First-principles data

When Sc4ZrHg (No. 123) is calculated with DFT (LDA), the computed band gap is 0.00 eV.
When CdAl2SiAs4 (No. 82) is calculated with DFT-r2SCAN, the energy of formation is -0.38 eV/atom.
When the L10 MnPt(101)/monoclinic CaGa4O7(100) interface is calculated with r²SCAN+rVV10 (remark: this method failed a lab check: work of separation), the work of separation is 1.81 J/m².
When Hf3Ru2Ag (No. 123) is calculated with DFT-r2SCAN, the nearest neighbours (Hf–Ru) is 2.78 Å and the nearest neighbours (Hf–Ag) is 2.97 Å.
We ran PET-OMat-S (machine-learned potential) on ZnPd3 (P63/mmc) and found that its shear modulus (Hill average) is 33.85 GPa, its Young's modulus (Hill average) is 94.71 GPa, its elastic constant C11 is 203.0 GPa, its elastic constant C12 is 145.2 GPa, its elastic constant C13 is 117.0 GPa and its elastic constant C33 is 242.9 GPa.
When Ba2Zn3Ge (No. 69) is calculated with DFT-r2SCAN, the volume is 28.0 Å³/atom.
We ran DFT-r2SCAN on Sc8P3S4 (No. 12) and found that its bulk modulus is 97 GPa.
We ran r²SCAN+D4 on Li14Pt5B10C10 (No. 166) and found that its energy of formation is -0.44 eV/atom.